DFT results

r²SCAN gives NaAl2 [Imma, no. 74] a mean atomic volume of 22.2 Å³/atom.
GGA-PBE predicts that InGa3Sb4 [P-43m, no. 215] has a mean atomic volume of 31.6 Å³/atom.